First-principles data

At the r²SCAN+rVV10 level, Cs2ThS3 in C2/m, no. 12 shows an energy separation ΔE to the next valence band of 0.16 eV.
At the r²SCAN shifted to the HSE06 gap level, Li4GdBiO6 in C2, no. 5 shows a threshold energy for direct absorption of 1 per micrometer of 3.51 eV, a computed absorption edge offset above Eg of 0.24 eV, a threshold energy for direct absorption of 10 per micrometer of 4.06 eV, a 589 nm absorption coefficient due to k-conserving transitions of 0.00 per μm and a maximum theoretical PV efficiency for a 0.5-micrometer-thick absorber (direct absorption only) of 1.2 %.
At the DFT (r2SCAN) level, Zr2CrIr2CuAl2 in P-4m2, no. 115 shows a mean Bader charge on zirconium atoms of 1.57 e, a mean Bader charge on chromium atoms of 0.25 e, a mean Bader charge on iridium atoms of -2.90 e, a mean Bader charge on copper atoms of -0.53 e and a mean Bader charge on aluminum atoms of 1.46 e.
At the HSE06 + spin-orbit coupling level, holes in Ge2SiO6 in C2/c, no. 15 (remark: The holes are so heavy that they may hop rather than move in bands, which the calculation assumes) shows a thermoelectric power at 600 K and a carrier density of 1e+18 cm⁻³ of 807 μV K⁻¹, a thermoelectric power at 600 K and a carrier density of 1e+19 cm⁻³ of 609 μV K⁻¹, a thermoelectric power at 600 K and a carrier density of 1e+20 cm⁻³ of 410 μV K⁻¹ and a thermoelectric power at 600 K and a carrier density of 1e+21 cm⁻³ of 208 μV K⁻¹.
At the DFT (r2SCAN) level, Ti2Cr4Al3C3 in C2/c, no. 15 shows a shear modulus of 124 GPa, a Young's modulus of 294 GPa, a Poisson ratio of 0.19, a crystallographic density Dx of 4.86 g/cm3, a K of 157 GPa and a universal elastic anisotropy (AU) of 0.07.
According to r²SCAN+rVV10, Cd2As3At in C2/c, no. 15 has an electric field gradient Vzz at Cd of -13.3 ×10²¹ V/m², a Cd-site field-gradient asymmetry parameter of 0.70, an electric field gradient Vzz at At of -46.6 ×10²¹ V/m² and an At-site field-gradient asymmetry parameter of 0.17.
At the DFT (r2SCAN) level, KYb3F10 in Fm-3m, no. 225 shows a formation energy per atom of -4.0 eV atom⁻¹.
At the r²SCAN+rVV10 with HSE06 band edges level, F on O's site in Te2O3F2 in P-1 (site 2i at 0.14 0.68 0.07) (remark: further charges may be stable) shows a no-phonon line energy for hole trapping by the defect in charge state -1 of 3.23 eV, a relaxation energy for hole capture in charge state -1 of 1.76 eV, an avg. phonon energy (h⁺ capture at q = -1) of 35 meV, a lower limit of the Huang-Rhys parameter for hole capture at q = -1 of 50.3, a classical barrier ΔEb for non-radiative hole capture in the -1 charge state of 0.31 eV and a free-to-bound emission peak (radiative hole capture, initial q = -1) of 1.47 eV.